Computed values

At the r2SCAN meta-GGA level, amorphous Co0.4Fe0.29Ta0.05B0.26 (remark: a learned potential made the glass) shows a harmonic specific heat at 500 K of 0.451 kJ/(kg K) and a harmonic specific heat at 600 K of 0.460 kJ/(kg K).
At the r2SCAN+rVV10 level, amorphous Hf0.56La0.37Si0.07O1.815 (remark: a learned potential made the glass) shows a harmonic specific heat at 100 K of 0.138 kJ/(kg K), a harmonic specific heat at 150 K of 0.198 kJ/(kg K), a harmonic specific heat at 200 K of 0.243 kJ/(kg K), a harmonic specific heat at 250 K of 0.276 kJ/(kg K), a harmonic specific heat at 300 K of 0.300 kJ/(kg K) and a harmonic specific heat at 400 K of 0.330 kJ/(kg K).
According to r2SCAN+rVV10, amorphous Ge0.43Si0.19Te0.38 (remark: a learned potential made the glass) has a harmonic specific heat at 100 K of 0.194 kJ/(kg K), a harmonic specific heat at 150 K of 0.233 kJ/(kg K), a harmonic specific heat at 200 K of 0.254 kJ/(kg K), a harmonic specific heat at 250 K of 0.266 kJ/(kg K), a harmonic specific heat at 300 K of 0.274 kJ/(kg K) and a harmonic specific heat at 400 K of 0.282 kJ/(kg K).
At the r2SCAN+rVV10 level, amorphous silicon oxynitride (N/(N+O) = 0.19) (remark: a learned potential made the glass) shows a harmonic specific heat at 100 K of 0.231 kJ/(kg K), a harmonic specific heat at 150 K of 0.384 kJ/(kg K), a harmonic specific heat at 200 K of 0.515 kJ/(kg K), a harmonic specific heat at 250 K of 0.627 kJ/(kg K), a harmonic specific heat at 300 K of 0.722 kJ/(kg K) and a harmonic specific heat at 400 K of 0.868 kJ/(kg K).
At the r2SCAN+rVV10 level, amorphous Si83P17 oxide (remark: a learned potential made the glass) shows a harmonic specific heat at 500 K of 0.965 kJ/(kg K) and a harmonic specific heat at 600 K of 1.03 kJ/(kg K).
According to r2SCAN+rVV10, amorphous Si-N-H (17 at.% N and 16 at.% H, balance Si, mass density 2.361 g cm⁻³) (remark: a learned potential made the glass) has a harmonic specific heat at 100 K of 0.271 kJ/(kg K), a harmonic specific heat at 150 K of 0.440 kJ/(kg K), a harmonic specific heat at 200 K of 0.578 kJ/(kg K), a harmonic specific heat at 250 K of 0.685 kJ/(kg K), a harmonic specific heat at 300 K of 0.766 kJ/(kg K) and a harmonic specific heat at 400 K of 0.879 kJ/(kg K).
At the r2SCAN+rVV10 level, amorphous B0.74N0.26 (mass density 3.061 g cm⁻³) (remark: a learned potential made the glass; the glass is under strong stress) shows a harmonic specific heat at 100 K of 0.0933 kJ/(kg K), a harmonic specific heat at 150 K of 0.256 kJ/(kg K), a harmonic specific heat at 200 K of 0.463 kJ/(kg K), a harmonic specific heat at 250 K of 0.678 kJ/(kg K), a harmonic specific heat at 300 K of 0.882 kJ/(kg K) and a harmonic specific heat at 400 K of 1.22 kJ/(kg K).
According to r2SCAN meta-GGA, amorphous Ca0.64Ti0.26La0.1 (remark: a learned potential made the glass; the alloy has partly unmixed) has a harmonic specific heat at 100 K of 0.361 kJ/(kg K), a harmonic specific heat at 150 K of 0.418 kJ/(kg K), a harmonic specific heat at 200 K of 0.443 kJ/(kg K), a harmonic specific heat at 250 K of 0.455 kJ/(kg K), a harmonic specific heat at 300 K of 0.462 kJ/(kg K) and a harmonic specific heat at 400 K of 0.469 kJ/(kg K).
According to r2SCAN meta-GGA, amorphous W0.64Nb0.36 (remark: a learned potential made the glass; some cells are partly ordered) has a harmonic specific heat at 100 K of 0.115 kJ/(kg K), a harmonic specific heat at 150 K of 0.139 kJ/(kg K), a harmonic specific heat at 200 K of 0.149 kJ/(kg K), a harmonic specific heat at 250 K of 0.155 kJ/(kg K), a harmonic specific heat at 300 K of 0.158 kJ/(kg K) and a harmonic specific heat at 400 K of 0.161 kJ/(kg K).
At the r2SCAN+rVV10 level, amorphous Zr63Si31Hf6 oxide (remark: a learned potential made the glass) shows a harmonic specific heat at 500 K of 0.590 kJ/(kg K) and a harmonic specific heat at 600 K of 0.616 kJ/(kg K).
According to r2SCAN+rVV10, amorphous silicon yttrium oxynitride (Y/(Si+Y) = 0.06, N/(N+O) = 0.48) (remark: a learned potential made the glass) has a harmonic specific heat at 500 K of 0.904 kJ/(kg K) and a harmonic specific heat at 600 K of 0.967 kJ/(kg K).
According to r2SCAN+rVV10, amorphous Sn0.44Al0.35In0.21O1.72 (remark: a learned potential made the glass) has a harmonic specific heat at 500 K of 0.524 kJ/(kg K) and a harmonic specific heat at 600 K of 0.544 kJ/(kg K).
At the r2SCAN+rVV10 level, amorphous aluminum hafnium oxynitride (Hf/(Al+Hf) = 0.44, N/(N+O) = 0.13) (remark: a learned potential made the glass) shows a harmonic specific heat at 500 K of 0.471 kJ/(kg K) and a harmonic specific heat at 600 K of 0.492 kJ/(kg K).
At the r2SCAN+rVV10 level, amorphous aluminum boron zirconium oxynitride (B/(Al+B+Zr) = 0.25, Zr/(Al+B+Zr) = 0.05, N/(N+O) = 0.23) (remark: a learned potential made the glass) shows a harmonic specific heat at 500 K of 0.997 kJ/(kg K) and a harmonic specific heat at 600 K of 1.06 kJ/(kg K).
According to r2SCAN+rVV10, amorphous Zn$_{0.53}$Sn$_{0.34}$W$_{0.13}$O$_x$ (remark: a learned potential made the glass) has a harmonic specific heat at 500 K of 0.467 kJ/(kg K) and a harmonic specific heat at 600 K of 0.482 kJ/(kg K).
At the r2SCAN+rVV10 level, amorphous Hf95Si5 oxynitride with 50% N (remark: a learned potential made the glass) shows a harmonic specific heat at 500 K of 0.295 kJ/(kg K) and a harmonic specific heat at 600 K of 0.305 kJ/(kg K).
According to r2SCAN+rVV10, amorphous Sn0.71Mg0.29O1.71 (remark: a learned potential made the glass) has a harmonic specific heat at 500 K of 0.507 kJ/(kg K) and a harmonic specific heat at 600 K of 0.525 kJ/(kg K).
According to r2SCAN+rVV10, amorphous Ga0.19Ge0.47Se0.34 (remark: a learned potential made the glass) has a harmonic specific heat at 100 K of 0.220 kJ/(kg K), a harmonic specific heat at 150 K of 0.271 kJ/(kg K), a harmonic specific heat at 200 K of 0.296 kJ/(kg K), a harmonic specific heat at 250 K of 0.309 kJ/(kg K), a harmonic specific heat at 300 K of 0.317 kJ/(kg K) and a harmonic specific heat at 400 K of 0.325 kJ/(kg K).
At the r2SCAN+rVV10 level, amorphous Al46Si38Hf16 oxide (remark: a learned potential made the glass) shows a harmonic specific heat at 500 K of 0.704 kJ/(kg K) and a harmonic specific heat at 600 K of 0.743 kJ/(kg K).
According to r2SCAN+rVV10, amorphous Si0.62P0.2Zn0.18O1.92 (remark: a learned potential made the glass) has a harmonic specific heat at 500 K of 0.873 kJ/(kg K) and a harmonic specific heat at 600 K of 0.928 kJ/(kg K).
At the r2SCAN+rVV10 level, amorphous Hf0.77Al0.23O1.89 (remark: a learned potential made the glass) shows a harmonic specific heat at 100 K of 0.121 kJ/(kg K), a harmonic specific heat at 150 K of 0.184 kJ/(kg K), a harmonic specific heat at 200 K of 0.235 kJ/(kg K), a harmonic specific heat at 250 K of 0.275 kJ/(kg K), a harmonic specific heat at 300 K of 0.304 kJ/(kg K) and a harmonic specific heat at 400 K of 0.342 kJ/(kg K).
At the r2SCAN+rVV10 level, amorphous Ge26Sn10Se64 (remark: a learned potential made the glass) shows a harmonic specific heat at 500 K of 0.301 kJ/(kg K) and a harmonic specific heat at 600 K of 0.303 kJ/(kg K).
According to r2SCAN+rVV10, amorphous Ge27Se26Te26S21 (remark: a learned potential made the glass) has a harmonic specific heat at 100 K of 0.204 kJ/(kg K), a harmonic specific heat at 150 K of 0.247 kJ/(kg K), a harmonic specific heat at 200 K of 0.270 kJ/(kg K), a harmonic specific heat at 250 K of 0.283 kJ/(kg K), a harmonic specific heat at 300 K of 0.291 kJ/(kg K) and a harmonic specific heat at 400 K of 0.299 kJ/(kg K).
At the r2SCAN+rVV10 level, amorphous Ge0.29Si0.13Te0.42Se0.16 (remark: a learned potential made the glass) shows a harmonic specific heat at 100 K of 0.193 kJ/(kg K), a harmonic specific heat at 150 K of 0.226 kJ/(kg K), a harmonic specific heat at 200 K of 0.243 kJ/(kg K), a harmonic specific heat at 250 K of 0.253 kJ/(kg K), a harmonic specific heat at 300 K of 0.259 kJ/(kg K) and a harmonic specific heat at 400 K of 0.265 kJ/(kg K).
According to r2SCAN+rVV10, amorphous Zn0.57Mg0.2Ga0.14Al0.09O1.115 (remark: a learned potential made the glass) has a harmonic specific heat at 100 K of 0.242 kJ/(kg K), a harmonic specific heat at 150 K of 0.357 kJ/(kg K), a harmonic specific heat at 200 K of 0.447 kJ/(kg K), a harmonic specific heat at 250 K of 0.513 kJ/(kg K), a harmonic specific heat at 300 K of 0.561 kJ/(kg K) and a harmonic specific heat at 400 K of 0.623 kJ/(kg K).
At the r2SCAN+rVV10 level, amorphous Al0.49Si0.28Hf0.23O1.755 (remark: a learned potential made the glass) shows a harmonic specific heat at 500 K of 0.631 kJ/(kg K) and a harmonic specific heat at 600 K of 0.664 kJ/(kg K).
At the r2SCAN+rVV10 level, amorphous Zn34In30Zr25Ga11 oxide (remark: a learned potential made the glass) shows a harmonic specific heat at 500 K of 0.503 kJ/(kg K) and a harmonic specific heat at 600 K of 0.518 kJ/(kg K).
At the r2SCAN+rVV10 level, amorphous In0.39Ga0.35Zn0.26O1.37 (remark: a learned potential made the glass) shows a harmonic specific heat at 500 K of 0.495 kJ/(kg K) and a harmonic specific heat at 600 K of 0.509 kJ/(kg K).
According to r2SCAN+rVV10, amorphous Ge0.37Se0.63 (remark: a learned potential made the glass) has a harmonic specific heat at 500 K of 0.319 kJ/(kg K) and a harmonic specific heat at 600 K of 0.321 kJ/(kg K).
At the r2SCAN+rVV10 level, amorphous B0.46Si0.31Zr0.23O1.77 (remark: a learned potential made the glass) shows a harmonic specific heat at 500 K of 0.849 kJ/(kg K) and a harmonic specific heat at 600 K of 0.907 kJ/(kg K).
According to r2SCAN+rVV10, amorphous Ge0.17Te0.15Se0.68 (remark: a learned potential made the glass) has a harmonic specific heat at 500 K of 0.287 kJ/(kg K) and a harmonic specific heat at 600 K of 0.289 kJ/(kg K).
At the r2SCAN meta-GGA level, amorphous Fe0.71Co0.18Nb0.11 (remark: a learned potential made the glass; some cells are partly ordered) shows a harmonic specific heat at 500 K of 0.400 kJ/(kg K) and a harmonic specific heat at 600 K of 0.404 kJ/(kg K).